DFT results

compound  symmetry  functional  result
orthorhombic AlRu4Sc3  Pmmm, No. 47  DFT (r2SCAN)  energy above hull 11 meV/atom; cohesive energy 5.69 eV/atom; states at Fermi level 0.79 per eV per atom; unenhanced Sommerfeld coefficient 14.96 mJ/(mol K²); density 7.57 g/cm³
trigonal Cu4La2SnZn  P-3m1, No. 164  DFT (r2SCAN)  energy above hull 95 meV/atom; cohesive energy 3.82 eV/atom; states at Fermi level 0.66 per eV per atom; unenhanced Sommerfeld coefficient 12.56 mJ/(mol K²); density 7.39 g/cm³; formation energy with spin-orbit coupling -0.302 eV/atom